DFT results

According to PET-OMAD-S (machine-learned potential), Hf3TiCN3 (No. 99) has a unit cell volume (8 atoms) of 89.22 Å³. According to GGA-PBEsol, Ni8CN (No. 123) has a volume of the unit cell of 99.59 Å³, a number of atoms in the cell of 10 and a volume per atom of 9.959 Å³. According to LDA, InGaB2As3Sb (No. 8) has a unit-cell volume of 312.8 Å³ and a number of atoms in the cell of 16. According to GGA-PBEsol, In2SSe2 (No. 9) has a cell volume (Z = 4) of 558.5 Å³. At the r²SCAN level, Hf3GeO (No. 63) shows a unit cell volume (20 atoms) of 320.0 Å³. According to GGA-PBEsol, CoNiCuGa (F-43m) has a volume of the conventional unit cell (Z = 4) of 180.2 Å³. At the r2SCAN+rVV10 level, CaPtSb (No. 62) shows a volume of the unit cell of 264.2 Å³ and a number of formula units Z of 4. At the r2SCAN+rVV10 level, Hg3Cd2Be5Te10 (No. 33) shows a cell volume V of 2218 Å³, a number of atoms in the cell of 80 and a volume per atom of 27.73 Å³. According to r²SCAN, Ba2La2TiTa2O12 (No. 148) has a volume of the unit cell (hexagonal axes) of 780.9 Å³, a number of formula units Z of 3 and a volume per atom of 13.70 Å³. According to r2SCAN+rVV10, La2ZrS5 (No. 62) has a volume of the unit cell (32 atoms) of 699.8 Å³ and a volume per atom of 21.87 Å³. At the r²SCAN level, IrGe (No. 62) shows a unit cell volume (Z = 4) of 125.0 Å³. At the HSE06+D3 level, ScInSe3 (No. 36) shows a volume of the unit cell (Z = 4) of 485.0 Å³ and a volume per atom of 24.25 Å³. At the GGA-PBEsol level, cubic ReO3 (Pm-3m) shows a cell volume V (4 atoms) of 52.60 Å³. At the r²SCAN level, AuSi (Immm) shows a volume of the unit cell (8 atoms) of 146.1 Å³ and a volume per atom of 18.26 Å³. According to PET-OMAD-S (machine-learned potential), Sc4Bi3Sb (No. 221) has a unit cell volume (8 atoms) of 205.4 Å³ and a volume per atom of 25.67 Å³. At the r²SCAN level, Ni5MgAs (No. 123) shows a cell volume (7 atoms) of 86.11 Å³. According to CHGNet 0.3.0 (machine-learned potential), ScLaBiAlO6 (No. 146) has a unit cell volume (hexagonal axes, Z = 3) of 372.0 Å³. According to rev-vdW-DF2, SiAs2Te4 (R-3m) has a unit cell volume (hexagonal axes, 21 atoms) of 565.3 Å³ and a volume per atom of 26.92 Å³. According to r²SCAN, PbCdSn4S6 (P2/m) has a cell volume V of 291.7 Å³ and a number of formula units Z of 1. According to MACE-MPA-0 (machine-learned potential), H3AlSe3 (No. 19) has a unit cell volume (Z = 4) of 488.0 Å³ and a volume per atom of 17.43 Å³. According to MACE-MPA-0 (machine-learned potential), BaSr2Cu6Al3 (No. 12) has a conventional cell volume (Z = 2) of 537.7 Å³. At the vdW-DF2 level, V3Cr (No. 12) shows a unit cell volume of 108.0 Å³ and a number of formula units Z of 2. At the r²SCAN level, Hf6Co4Cu5Au (Amm2) shows a cell volume (32 atoms) of 495.6 Å³. According to MS2, cubic GeTe (No. 225) has a unit cell volume (Z = 4) of 203.0 Å³.